ZrTa8Nb2 in C2/m / r²SCAN / elastic stiffness constant C46 -0.7 GPa
LaAuO in P4/nmm, No. 129, oxygen vacancy / DD-RSH-CAM (remark: The perfect crystal gains by a distortion that a defect or a carrier set off in another calculation, so it is probably unstable at 0 K, and these numbers are for the undistorted form) / charge-state transition level (+2/+1) referenced to the VBM 0.33 eV / charge-state transition level (+2/+1) under the CBM 0.04 eV / charge-state transition level (+1/0) referenced to the VBM 0.36 eV / charge-state transition level (+1/0) under the CBM 0.00 eV
AlSiTe3 in P-31m, No. 162 / r2SCAN + SOC (remark: The undoped crystal's own electrons and holes change the coefficient by 10 μV/K or more up to 10¹⁸ per cm³ at 900 K, and the second set's often at heavier doping and lower temperature too. Those values hang on the gap, and on giving electrons and holes the same relaxation time. r2SCAN usually makes a gap too narrow. HSE06 gives these bands a gap of 1.47 eV) / thermoelectric power of the undoped crystal at 900 K with density-of-states scattering -267 μV/K
C4H7BrINSe2 in Cc, No. 9 / LAK (remark: doubtful: it includes the strain energy of another functional's geometry) / ΔHf -0.16 eV/atom